DFT results

r2SCAN+rVV10 predicts that V3O7(OH) (P21/m) has a main component V$_{zz}$ of the EFG tensor at H of 4.02 ×10²¹ V/m², a H quadrupolar asymmetry parameter η$_Q$ of 0.05, an absolute value of the nuclear quadrupole coupling constant of hydrogen of 0.278 MHz and a highest ν$_{NQR}$(H) of 0.212 MHz.
r2SCAN+rVV10 predicts that C$_{12}$H$_{11}$IN$_2$O (#2) has a main component V$_{zz}$ of the EFG tensor at O of -14.0 ×10²¹ V/m², an O quadrupolar asymmetry parameter η$_Q$ of 0.43, an absolute value of the nuclear quadrupole coupling constant of oxygen of 8.64 MHz, a highest ν$_{NQR}$(O) of 2.51 MHz, a main component V$_{zz}$ of the EFG tensor at I of 107 ×10²¹ V/m² and an I quadrupolar asymmetry parameter η$_Q$ of 0.06.